Calculated properties

We ran DFT-PBEsol on Ba2CaTe3 in P-3m1 and found that its cell volume (Z = 1) is 228.6 Å³ and its volume per atom is 38.09 Å³.
We ran r²SCAN+rVV10 on Mg2Hf3Se8 in P213 and found that its cell volume (52 atoms) is 1315 Å³ and its volume per atom is 25.29 Å³.